With r²SCAN+rVV10, we obtain for rhombohedral K3Ce3ThSe8 (space group R-3m) an electron effective mass for density of states calculations of 12 mₑ, a Nc at 300 K of 1e+21 cm⁻³, a splitting between the lowest CB and the next like-spin CB of 0.00 eV, a ΔE from CBM to opposite-spin CBM of 0.04 eV, a density of states effective mass of holes of 20 mₑ and an effective density of states for holes at T = 300 K of 2.3e+21 cm⁻³.
With r2SCAN, we obtain for Ba2SrCaCu (space group P4/mmm) an electron occupation of the 5p subshell per barium atom of 6.0, an EF-referenced center of mass of the occupied Ba 5p partial DOS of -14.47 eV, an electron occupation of the 3d subshell per copper atom of 9.9 and an EF-referenced center of mass of the occupied Cu 3d partial DOS of -3.15 eV.
With r2SCAN, we obtain for orthorhombic TaV3Mo8 (space group Cmmm) a R(450 nm) of 58 %, a R(550 nm) of 59 %, a R(633 nm) of 61 % and a R(650 nm) of 62 %.
With r2SCAN, we obtain for orthorhombic Sc2ZrNiCu2In3 (space group Amm2) a ρλ along the worst axis of 95.4 ×10⁻¹⁶ Ω m².
With r2SCAN, we obtain for a (001)-oriented surface of triclinic RbTl3Cr2V2Cl10F2 (space group P1) a surface energy σ of 0.44 J m⁻².
With r2SCAN, we obtain for a neutral vacancy on the strontium sublattice (VSr) in trigonal SrGeTeO6 (space group P312) (μ_Sr at the Sr-rich limit) a defect formation enthalpy ΔHf of 13.13 eV.
Calculations on rhombohedral Ru2CoNi2Al3 (space group R3m) (ε_[1-100] = +1%, uniaxial) with PBEsol yield an atomic volume of 12.2 Å^3/atom.
Calculations on orthorhombic Hf2Zn3Al (space group Pmm2) with r2SCAN yield an aluminum electric field gradient (Vzz) of 1.97 ×10²¹ V/m², a quadrupole asymmetry parameter for aluminum of 0.13, an absolute value of the nuclear quadrupole coupling constant of aluminum of 6.97 MHz and a highest nuclear quadrupole resonance frequency of aluminum of 2.08 MHz.